hexagonal BaAlSn in P-6m2 by DFT-r2SCAN → n(Ba 5p) per atom summed over filled states 6.0, centroid of the occupied Ba 5p PDOS (E_F = 0) -13.99 eV, n(Al 3p) per atom summed over filled states 2.6, centroid of the occupied Al 3p PDOS (E_F = 0) -2.75 eV, n(Sn 5s) per atom summed over filled states 1.3, centroid of the occupied Sn 5s PDOS (E_F = 0) -8.09 eV
La3BC2Br2 in Pnma by DFT-r2SCAN → n(La 5d) per atom summed over filled states 1.8, centroid of the occupied La 5d PDOS (E_F = 0) -3.22 eV, n(La 4f) per atom summed over filled states 0.2, centroid of the occupied La 4f PDOS (E_F = 0) -2.78 eV, n(B 2p) per atom summed over filled states 2.3, n(C 2p) per atom summed over filled states 3.2
LuNbB4 in P6/mmm by DFT-r2SCAN → n(B 2p) per atom summed over filled states 2.4, centroid of the occupied B 2p PDOS (E_F = 0) -5.01 eV
tetragonal AcRhPO in P4/nmm by DFT-r2SCAN → n(Ac 6d) per atom summed over filled states 1.3, centroid of the occupied Ac 6d PDOS (E_F = 0) -4.20 eV, n(Ac 5f) per atom summed over filled states 0.4, centroid of the occupied Ac 5f PDOS (E_F = 0) -3.73 eV, n(Rh 4d) per atom summed over filled states 8.3, centroid of the occupied Rh 4d PDOS (E_F = 0) -3.67 eV
monoclinic C3H9Al3NO14P3 in Cc by r²SCAN+rVV10 → n(C 2p) per atom summed over filled states 2.8, occupied C 2p band center relative to the valence band maximum -4.59 eV, n(P 3p) per atom summed over filled states 1.1, occupied P 3p band center relative to the valence band maximum -5.81 eV, n(O 2p) per atom summed over filled states 5.1, occupied O 2p band center relative to the valence band maximum -3.46 eV
CuAu2Sn4 in C2/m by DFT-r2SCAN → n(Cu 3d) per atom summed over filled states 9.7, centroid of the occupied Cu 3d PDOS (E_F = 0) -3.25 eV, n(Au 5d) per atom summed over filled states 9.6, centroid of the occupied Au 5d PDOS (E_F = 0) -5.43 eV, n(Sn 5s) per atom summed over filled states 1.7, centroid of the occupied Sn 5s PDOS (E_F = 0) -7.11 eV
monoclinic VW2Al8 in C2/m by DFT-r2SCAN → n(V 3d) per atom summed over filled states 4.2, centroid of the occupied V 3d PDOS (E_F = 0) -1.47 eV, n(W 5d) per atom summed over filled states 5.4, centroid of the occupied W 5d PDOS (E_F = 0) -2.19 eV, n(Al 3p) per atom summed over filled states 2.2, centroid of the occupied Al 3p PDOS (E_F = 0) -4.01 eV
monoclinic Sc6Bi5Sb in C2/m by r²SCAN+rVV10 → n(Sb 5s) per atom summed over filled states 1.6, centroid of the occupied Sb 5s PDOS (E_F = 0) -9.57 eV, n(Sb 5p) per atom summed over filled states 4.0, centroid of the occupied Sb 5p PDOS (E_F = 0) -2.72 eV
orthorhombic Ba2YScTe5 in Cmc21 by r²SCAN+rVV10 → n(Ba 5p) per atom summed over filled states 6.0, occupied Ba 5p band center relative to the valence band maximum -13.09 eV, n(Y 4d) per atom summed over filled states 1.8, n(Sc 3d) per atom summed over filled states 1.6, occupied Sc 3d band center relative to the valence band maximum -1.89 eV, n(Te 5s) per atom summed over filled states 1.8
Zr2NbGe in P4/mmm by DFT-r2SCAN → n(Zr 4d) per atom summed over filled states 3.1, centroid of the occupied Zr 4d PDOS (E_F = 0) -1.60 eV, n(Nb 4d) per atom summed over filled states 4.3, centroid of the occupied Nb 4d PDOS (E_F = 0) -1.22 eV, n(Ge 4s) per atom summed over filled states 1.3, centroid of the occupied Ge 4s PDOS (E_F = 0) -8.79 eV
tetragonal Lu2Fe3Si5 in P4/mnc by DFT-r2SCAN → n(Si 3p) per atom summed over filled states 2.8, centroid of the occupied Si 3p PDOS (E_F = 0) -4.22 eV
schneiderhöhnite (Fe4As5O13) by r²SCAN+U → n(Fe 3d) per atom summed over filled states 5.8, occupied Fe 3d band center relative to the valence band maximum -5.95 eV, n(As 4s) per atom summed over filled states 1.3, occupied As 4s band center relative to the valence band maximum -7.72 eV, n(As 4p) per atom summed over filled states 1.7, occupied As 4p band center relative to the valence band maximum -4.60 eV
monoclinic C17H10F5FeNO in P21 by r²SCAN+rVV10 → n(N 2p) per atom summed over filled states 3.4, occupied N 2p band center relative to the valence band maximum -4.68 eV, n(H 1s) per atom summed over filled states 0.6, occupied H 1s band center relative to the valence band maximum -7.21 eV, n(Fe 3d) per atom summed over filled states 6.7, occupied Fe 3d band center relative to the valence band maximum -0.67 eV
CePa4O10 in I4/mmm by DFT-r2SCAN → n(Pa 5f) per atom summed over filled states 1.7, centroid of the occupied Pa 5f PDOS (E_F = 0) -3.40 eV, n(O 2p) per atom summed over filled states 4.6, centroid of the occupied O 2p PDOS (E_F = 0) -5.90 eV
rhombohedral Sc2GeP in R-3m by DFT-r2SCAN → n(Sc 3d) per atom summed over filled states 1.8, centroid of the occupied Sc 3d PDOS (E_F = 0) -2.23 eV, n(Ge 4s) per atom summed over filled states 1.5, centroid of the occupied Ge 4s PDOS (E_F = 0) -8.13 eV, n(Ge 4p) per atom summed over filled states 3.1, centroid of the occupied Ge 4p PDOS (E_F = 0) -1.85 eV
triclinic C6H16F6N2OTi in P-1 by r²SCAN+rVV10 → n(N 2p) per atom summed over filled states 3.5, occupied N 2p band center relative to the valence band maximum -5.97 eV, n(H 1s) per atom summed over filled states 0.6, occupied H 1s band center relative to the valence band maximum -4.47 eV, n(Ti 3d) per atom summed over filled states 1.7, occupied Ti 3d band center relative to the valence band maximum -3.07 eV
C15H13BrO4 in P-1 by r²SCAN+rVV10 → n(Br 4p) per atom summed over filled states 5.0, occupied Br 4p band center relative to the valence band maximum -1.95 eV
TlCu2SnF8 in P-1 by r²SCAN+U → n(Sn 5s) per atom summed over filled states 0.5, centroid of the occupied Sn 5s PDOS (E_F = 0) -9.92 eV, n(Sn 5p) per atom summed over filled states 0.7, centroid of the occupied Sn 5p PDOS (E_F = 0) -7.49 eV, n(F 2p) per atom summed over filled states 5.6, centroid of the occupied F 2p PDOS (E_F = 0) -5.86 eV
orthorhombic Sr3Ag3Zn8 in Immm by DFT-r2SCAN → n(Ag 4d) per atom summed over filled states 9.9, centroid of the occupied Ag 4d PDOS (E_F = 0) -5.03 eV, n(Zn 3d) per atom summed over filled states 10, centroid of the occupied Zn 3d PDOS (E_F = 0) -7.44 eV
tetragonal Ca2Rh4Sn3Sb in P-4m2 by DFT-r2SCAN → n(Rh 4d) per atom summed over filled states 8.6, centroid of the occupied Rh 4d PDOS (E_F = 0) -2.50 eV, n(Sn 5s) per atom summed over filled states 1.4, centroid of the occupied Sn 5s PDOS (E_F = 0) -7.93 eV, n(Sn 5p) per atom summed over filled states 2.8, centroid of the occupied Sn 5p PDOS (E_F = 0) -3.18 eV
tetragonal BaLaGa in P4/nmm by DFT-r2SCAN → n(Ba 5p) per atom summed over filled states 5.9, centroid of the occupied Ba 5p PDOS (E_F = 0) -14.25 eV, n(La 5d) per atom summed over filled states 2.3, centroid of the occupied La 5d PDOS (E_F = 0) -1.37 eV, n(La 4f) per atom summed over filled states 0.1, centroid of the occupied La 4f PDOS (E_F = 0) -0.69 eV
LaPdPb in P-62m by DFT-r2SCAN → n(La 5d) per atom summed over filled states 2.1, centroid of the occupied La 5d PDOS (E_F = 0) -2.33 eV, n(La 4f) per atom summed over filled states 0.2, centroid of the occupied La 4f PDOS (E_F = 0) -1.88 eV, n(Pd 4d) per atom summed over filled states 9.3, centroid of the occupied Pd 4d PDOS (E_F = 0) -3.36 eV
CmAuAl4Ge2 in R-3m by DFT-r2SCAN → Cm 6d electron count per atom (filled states) 2.2, band center ε_6d − E_F of occupied Cm states -3.39 eV, Cm 5f electron count per atom (filled states) 7.1, band center ε_5f − E_F of occupied Cm states -4.14 eV, n(Au 5d) per atom summed over filled states 9.5, centroid of the occupied Au 5d PDOS (E_F = 0) -6.89 eV
SrAgAlF6 in P-31c by DFT-r2SCAN → n(Ag 4d) per atom summed over filled states 10, occupied Ag 4d band center relative to the valence band maximum -0.62 eV, n(Al 3p) per atom summed over filled states 0.5, occupied Al 3p band center relative to the valence band maximum -5.27 eV, n(F 2p) per atom summed over filled states 5.7, occupied F 2p band center relative to the valence band maximum -3.99 eV